When CsNa2Tl3Cl6 (space group C2/m) is calculated with r²SCAN+rVV10 shifted to the HSE06 gap, the onset of direct absorption at 1 per μm is 4.31 eV, the theoretical onset above band gap is 0.16 eV, the onset of direct absorption at 10 per μm is 5.06 eV, the direct absorption at 589 nm is 0.00 per μm and the efficiency of an ideal solar cell 0.5 μm thick by direct absorption is 0.0 %.
When monoclinic PbGa2I2Br2 (space group #12) is calculated with r²SCAN+rVV10 shifted to the HSE06 gap, the onset of direct absorption at 1 per μm is 2.88 eV, the theoretical onset above band gap is 0.12 eV, the onset of direct absorption at 10 per μm is 3.31 eV, the direct absorption at 589 nm is 0.00 per μm and the efficiency of an ideal solar cell 0.5 μm thick by direct absorption is 5.6 %.
When monoclinic CsNdP4O12 (space group #14) is calculated with r²SCAN shifted to the HSE06 gap (remark: 4f levels left out), the onset of direct absorption at 1 per μm is 7.88 eV, the theoretical onset above band gap is 0.34 eV, the onset of direct absorption at 10 per μm is 8.21 eV, the direct absorption at 589 nm is 0.00 per μm and the efficiency of an ideal solar cell 0.5 μm thick by direct absorption is 0.0 %.
We ran r²SCAN shifted to the HSE06 gap on orthorhombic RbSeO3F (space group #62) and found that its onset of direct absorption at 1 per μm is 6.30 eV, its theoretical onset above band gap is 0.62 eV, its onset of direct absorption at 10 per μm is 7.03 eV, its direct absorption at 589 nm is 0.00 per μm and its efficiency of an ideal solar cell 0.5 μm thick by direct absorption is 0.0 %.
When monoclinic C5H5Cl2CuNO (space group #14) is calculated with r²SCAN+rVV10 shifted to the HSE06 gap, the onset of direct absorption at 1 per μm is 3.18 eV, the theoretical onset above band gap is 0.02 eV, the onset of direct absorption at 10 per μm is 3.23 eV, the direct absorption at 589 nm is 0.00 per μm and the efficiency of an ideal solar cell 0.5 μm thick by direct absorption is 2.5 %.
We ran r²SCAN+rVV10 shifted to the HSE06 gap on triclinic C14H14IN3O2 (space group #2) and found that its onset of direct absorption at 1 per μm is 4.37 eV, its theoretical onset above band gap is 0.08 eV, its onset of direct absorption at 10 per μm is 4.91 eV, its direct absorption at 589 nm is 0.00 per μm and its efficiency of an ideal solar cell 0.5 μm thick by direct absorption is 0.0 %.
We ran r²SCAN shifted to the HSE06 gap on Pb5(AsO4)3Cl (space group P63/m) and found that its onset of direct absorption at 1 per μm is 4.66 eV, its theoretical onset above band gap is 0.36 eV, its onset of direct absorption at 10 per μm is 4.98 eV, its direct absorption at 589 nm is 0.00 per μm and its efficiency of an ideal solar cell 0.5 μm thick by direct absorption is 0.0 %.
We ran r²SCAN+rVV10 shifted to the HSE06 gap on monoclinic Rb2NaLaCl6 (space group #14) and found that its onset of direct absorption at 1 per μm is 6.91 eV, its theoretical onset above band gap is 0.09 eV, its onset of direct absorption at 10 per μm is 6.95 eV, its direct absorption at 589 nm is 0.00 per μm and its efficiency of an ideal solar cell 0.5 μm thick by direct absorption is 0.0 %.
When monoclinic La2CdO4 (space group #12) is calculated with r²SCAN shifted to the HSE06 gap, the onset of direct absorption at 1 per μm is 4.01 eV, the theoretical onset above band gap is 0.27 eV, the onset of direct absorption at 10 per μm is 5.19 eV, the direct absorption at 589 nm is 0.00 per μm and the efficiency of an ideal solar cell 0.5 μm thick by direct absorption is 0.2 %.
We ran r²SCAN+rVV10 shifted to the HSE06 gap on Tl2SbCl5 (space group C2) and found that its onset of direct absorption at 1 per μm is 3.07 eV, its theoretical onset above band gap is 0.05 eV, its onset of direct absorption at 10 per μm is 3.14 eV, its direct absorption at 589 nm is 0.00 per μm and its efficiency of an ideal solar cell 0.5 μm thick by direct absorption is 3.6 %.
We ran r²SCAN shifted to the HSE06 gap on CsRb2AsF6 (space group P21/c) and found that its onset of direct absorption at 1 per μm is 5.88 eV, its theoretical onset above band gap is 0.02 eV, its onset of direct absorption at 10 per μm is 5.93 eV, its direct absorption at 589 nm is 0.00 per μm and its efficiency of an ideal solar cell 0.5 μm thick by direct absorption is 0.0 %.
We ran r²SCAN+rVV10 shifted to the HSE06 gap on monoclinic YGaF6 (space group #12) and found that its onset of direct absorption at 1 per μm is 8.66 eV, its theoretical onset above band gap is 0.14 eV, its onset of direct absorption at 10 per μm is 9.59 eV, its direct absorption at 589 nm is 0.00 per μm and its efficiency of an ideal solar cell 0.5 μm thick by direct absorption is 0.0 %.
When triclinic Ba2ScPuO6 (space group #2) is calculated with r²SCAN shifted to the HSE06 gap, the onset of direct absorption at 1 per μm is 3.81 eV, the theoretical onset above band gap is 0.87 eV, the onset of direct absorption at 10 per μm is 4.79 eV, the direct absorption at 589 nm is 0.00 per μm and the efficiency of an ideal solar cell 0.5 μm thick by direct absorption is 0.8 %.